- Fe4GaGe3 [R3]: DFT-r2SCAN unit cell volume (hexagonal axes, Z = 3) 312.5 Å³, volume per atom 13.02 Å³
- Pt10InPb [Pmmm]: DFT-PBEsol unit cell volume (12 atoms) 191.1 Å³
- hcp Co: r2SCAN0 unit cell volume (2 atoms) 25.66 Å³
- SrCu2O2 [I4/mmm]: DFT-r2SCAN cell volume (20 atoms) 501.0 Å³
- TiS2 [P21/c]: DFT-PBEsol volume of the unit cell (12 atoms) 206.0 Å³
- FrPtH2 [Cmcm]: HSEsol unit cell volume (16 atoms) 364.2 Å³, volume per atom 22.76 Å³
- Tl2ScMoF6 [Fm-3m]: r2SCAN+U unit cell volume (Z = 4) 726.8 Å³
- CsBC [P63/mmc]: DFT-PBEsol unit-cell volume 87.43 Å³, number of atoms in the cell 6
- Zr2S3 [Fddd]: DFT-r2SCAN unit cell volume (80 atoms) 1643 Å³, volume per atom 20.54 Å³
- ScTa4C5 [R-3m]: DFT-r2SCAN unit-cell volume (hexagonal axes) 339.9 Å³, number of atoms in the cell 30
- ordered ZnS0.2Te0.8 [I-4]: rSCAN unit cell volume (20 atoms) 525.4 Å³
- plattnerite (PbO2): revPBE+D3 volume of the conventional unit cell (6 atoms) 87.18 Å³, volume per atom 14.53 Å³
- Co4Ni3Ag [P-4m2]: DFT-r2SCAN cell volume V (Z = 1) 91.88 Å³
- CdTaS2 [P63/mmc]: DFT-r2SCAN cell volume (8 atoms) 164.7 Å³, volume per atom 20.59 Å³
- Zr5MnSn3 [P63/mcm]: DFT-r2SCAN cell volume V (18 atoms) 387.7 Å³, volume per atom 21.54 Å³
- Cs2InGaSe4 [C2]: DFT-HSE06 cell volume 601.0 Å³, number of formula units Z 2
- Ti6GeSi [P-6m2]: r2SCAN+SOC volume of the unit cell 125.4 Å³, number of formula units Z 1
- NaCaAsO4 [I-4]: DFT-PBEsol volume of the conventional unit cell (Z = 2) 246.9 Å³
- Ta4Nb4MnFe [Cmmm]: HISS conventional cell volume 328.0 Å³, number of formula units Z 2
- monoclinic HfO2 [P21/c]: DFT-PBEsol unit cell volume 134.1 Å³, number of formula units Z 4
- Al4P3Sb [I-42m]: DFT-PBEsol conventional cell volume (16 atoms) 357.4 Å³
- Sr3Ti2ZrO9 [P4/mmm]: PET-MAD-S 1.6 (machine-learned potential) volume of the conventional unit cell 191.2 Å³, number of formula units Z 1
- La7Mn2Zn [P4/mbm]: DFT-PBE unit cell volume (Z = 2) 604.2 Å³
- SnPb3C4 [P3m1]: DFT-PBEsol cell volume V (Z = 1) 141.2 Å³